Crystal; Symmetry; Method; Result
orthorhombic beryllium silicon nitride; -; optB86b-vdW; "cell volume 134.9 Å³; number of atoms in the cell 16; volume per atom 8.430 Å³"
cubic AgSn; Pm-3m, #221; PBEsol; "volume of the unit cell 42.53 Å³; number of atoms in the cell 2; volume per atom 21.26 Å³"
ZrNi2; Fd-3m; r²SCAN; "volume of the conventional unit cell (Z = 8) 330.5 Å³; volume per atom 13.77 Å³"
monoclinic Al2GaIn5Te8; C2, #5; PBEsol; "conventional cell volume 950.6 Å³; number of formula units Z 2"
monoclinic AsC4Nb6P3Ti2; Cm, #8; r²SCAN; "unit cell volume 433.6 Å³; number of formula units Z 2; volume per atom 13.55 Å³"
rhombohedral Cu2F3; R-3c, #167; WC; "conventional cell volume (hexagonal axes) 347.8 Å³; number of atoms in the cell 30"
rhombohedral CoNb4PtW2; R-3m, #166; PBEsol; "unit cell volume (hexagonal axes) 381.9 Å³; number of atoms in the cell 24; volume per atom 15.91 Å³"
orthorhombic CN2NbTi2; Immm, #71; PBE; "conventional cell volume 122.1 Å³; number of formula units Z 2; volume per atom 10.17 Å³"